Calculated properties

r2SCAN+rVV10 predicts that GeSSe [P63mc, #186] has a unit cell volume (Z = 2) of 127.8 Å³. r2SCAN predicts that KCuFeS2 [I-4m2, #119] has a unit cell volume of 198.3 Å³ and a number of formula units Z of 2. PBE gives KNbO3 [Amm2] a unit cell volume of 134.1 Å³, a number of atoms in the cell of 10 and a volume per atom of 13.41 Å³. PBEsol predicts that TlInSeTe [Ima2, #46] has a unit cell volume of 467.3 Å³ and a number of atoms in the cell of 16. r2SCAN gives Y5Te7 [C2/m] a unit cell volume (24 atoms) of 817.7 Å³. r2SCAN+rVV10 predicts that NaNi2TeO6 [R3, #146] has a unit cell volume (hexagonal axes, Z = 3) of 317.7 Å³ and a volume per atom of 10.59 Å³. LDA predicts that NaPO3 [R3m, #160] has a unit cell volume (hexagonal axes) of 197.8 Å³, a number of atoms in the cell of 15 and a volume per atom of 13.19 Å³. r2SCAN+D3 predicts that NH4F [P63mc, #186] has a unit cell volume (12 atoms) of 120.5 Å³. r2SCAN predicts that GeSn2Te3 [P-3m1, #164] has a unit cell volume (Z = 1) of 180.9 Å³. r2SCAN+rVV10 predicts that InGaNSb [Cm] has a unit cell volume (Z = 4) of 329.1 Å³ and a volume per atom of 20.57 Å³. BLYP predicts that KOH [P21/c, #14] has a unit cell volume of 186.0 Å³, a number of atoms in the cell of 12 and a volume per atom of 15.50 Å³. r2SCAN gives Ti2Ni2In [P4/mbm, #127] a unit cell volume (10 atoms) of 147.3 Å³.